Within r²SCAN, MgTi2CON (space group P4/nmm) is found to have a total spin moment per formula unit of 0.00 μB.
CNRe$_2$W$_2$ (space group P$\bar{6}$m2, No. 187) was studied in r²SCAN, where its magnetic moment per formula unit equals 0.00 μB.
Within r²SCAN, C$_3$GaTi$_6$ (space group P2$_1$/m, No. 11) (remark: the magnetic order is undecided) is found to have a magnetic moment of 0.44 μB per formula unit.
N$_4$Si$_2$Ti (space group P6$_3$mc, No. 186) was studied in r²SCAN, where its net magnetic moment per formula unit equals 0.00 μB.
Within HSE06, cubic F$_6$SiTl$_2$ (space group Fm$\bar{3}$m, No. 225) is found to have a net moment of 0.00 μB/formula unit.
Within r2SCAN+rVV10, Cu$_2$O$_6$SeTi (space group C2/m, No. 12) is found to have a net moment of 0.00 μB/formula unit.
Within r2SCAN-L, MnP$_2$W (space group P6$_3$/mmc, No. 194) (remark: other calculations of this phase find no net moment) is found to have a net magnetic moment of 2.16 μB/formula unit.
Within r2SCAN+rVV10, KNb$_2$Se$_4$ (space group Pmm2, No. 25) is found to have a total spin moment of 0.64 μB/formula unit.
Within r²SCAN, Nb$_5$P$_4$Pd$_4$ (space group I4/m, No. 87) is found to have a total magnetic moment of 0.00 μB per formula unit.
K4BiPu3S8 (space group R-3m) was studied in r2SCAN+rVV10, where its net magnetic moment equals 15.00 μB/formula unit.
Zr2Ti2MoCu (space group P4/mmm) was studied in r²SCAN, where its magnetic moment equals 0.00 μB per formula unit.
Ti2Ir2PtZn (space group C2/m) was studied in PBEsol, where its total magnetic moment equals 0.00 μB/formula unit.